## zinc-blende InP (F-43m), S on P's site
r2SCAN+rVV10 with HSE06 band edges results
remark: further charges may be stable
transition level ε(0/+) measured from the VBM: 1.41 eV
transition level ε(0/+) measured down from the CBM: 0.01 eV
experimental value: InP (F-43m): defect level below the conduction band = 7 meV (for S, donor)

## tetragonal ordered Cd₀.₅Zn₀.₅Se (I-42d), Hᵢ
r2SCAN+rVV10 with HSE06 band edges results
transition level ε(−/+) measured from the VBM: 1.51 eV
transition level ε(−/+) measured down from the CBM: 0.39 eV

## orthorhombic ZnGeN₂, Zn(Ge)
HSE06 results
remark: further charges may be stable
transition level ε(0/3+) measured from the VBM: 0.33 eV
transition level ε(0/3+) measured down from the CBM: 2.92 eV
transition level ε(−/0) measured from the VBM: 0.81 eV
transition level ε(−/0) measured down from the CBM: 2.44 eV
transition level ε(2−/−) measured from the VBM: 1.38 eV
transition level ε(2−/−) measured down from the CBM: 1.88 eV

## tetragonal InCuGeSe₄ (I-4), N(Se)
HSE06 results
transition level ε(−/0) measured from the VBM: 0.65 eV
transition level ε(−/0) measured down from the CBM: 1.09 eV

## monoclinic ordered Sr₀.₂₅Ca₀.₇₅HfO₃ (Pm), V(O), 1b site (0.09, 0.5, 0.49)
r2SCAN with HSE06 band edges results
remark: further charges may be stable
transition level ε(+/2+) measured from the VBM: 3.65 eV
transition level ε(+/2+) measured down from the CBM: 2.42 eV
transition level ε(0/+) measured from the VBM: 4.54 eV
transition level ε(0/+) measured down from the CBM: 1.53 eV

## tetragonal KHF₂, Sr(K)
HSE06 results
transition level ε(0/+) measured from the VBM: 9.18 eV
transition level ε(0/+) measured down from the CBM: 0.22 eV

## rhombohedral lanthanum yttrium oxide La₃YO₆ (R-3), Hᵢ
r2SCAN with HSE06 band edges results
transition level ε(−/+) measured from the VBM: 3.27 eV
transition level ε(−/+) measured down from the CBM: 2.11 eV

## tetragonal lanthanum palladium oxide La₂Pd₂O₅ (P4₂/m), V(Pd)
r2SCAN with HSE06 band edges results
remark: further charges may be stable
transition level ε(2−/−) measured from the VBM: 0.77 eV
transition level ε(2−/−) measured down from the CBM: 2.11 eV